First-principles data

With r2SCAN+rVV10, we obtain for La6AsP2S3 (C2/m) an E_hull of 2 meV atom⁻¹, a cohesive energy (E_coh) of 5.92 eV/atom, a total DOS at the Fermi energy of 0.36 per eV per atom, a bare electronic specific heat coefficient γ of 10.1 mJ/(mol K²) and a calculated density of 5.51 g/cm³. With PBEsol+DMFT, we obtain for CoAu2Ga2 (P3m1) a Sommerfeld coefficient γ of 11.715 mJ/(mol K²). With DFT (PBEsol), we obtain for AgTaO3 (R-3c) a direction-averaged CLTE at 300 K of 8.294 ppm/K, a thermodynamic Grüneisen parameter γ_th at 300 K of 1.728, a C_P(T = 300 K) of 104.50 J/(mol K) and an entropy S at T = 298.15 K of 137.55 J/(mol K). Calculations on Nb3W (Pm-3n) with PBEsol+DMFT yield a Sommerfeld coefficient γ of 13.924 mJ/(mol K²).